Calculated properties

Compound  Symmetry  Theory  Density [g/cm³]  Cohesive energy [eV/atom]  States at Fermi level [per eV per atom]
InHfTe3  C2/m, No. 12  r2SCAN+rVV10  6.78  4.02  0.307